Calculated properties

PBE0 predicts that YSb3O9 [P2_1/m] has a band gap by PBE0 of 4.11 eV.